Task: estimate the LDA result for Sn in Fmmm, no. 69.
Answer: unit cell volume (4 atoms) 105.5 Å³

Q: What does PBE give for cubic TaN?
A: The unit-cell volume is 86.23 Å³, the number of formula units Z is 4 and the volume per atom is 10.78 Å³.

Q: What does r2SCAN give for Ag6Sn in R-3m?
A: The volume of the unit cell (hexagonal axes) is 382.6 Å³, the number of atoms in the cell is 21 and the volume per atom is 18.22 Å³.

Task: estimate the r2SCAN result for fcc La in Fm-3m, no. 225.
Answer: unit cell volume 147.5 Å³, number of atoms in the cell 4 and volume per atom 36.88 Å³

Q: What does r2SCAN give for Au4HfMg in C2/m, no. 12?
A: The unit-cell volume (12 atoms) is 215.6 Å³.

Task: estimate the r2SCAN result for Mg3Se8 in R-3.
Answer: unit cell volume (hexagonal axes) 785.7 Å³ and number of formula units Z 3

Task: estimate the r2SCAN result for CdLi2Cl4 in P4122, no. 91.
Answer: volume of the conventional unit cell (28 atoms) 602.6 Å³

Task: estimate the PET-OMat-S (machine-learned potential) result for Mo3Nb in P4/mmm, no. 123.
Answer: cell volume (Z = 1) 65.39 Å³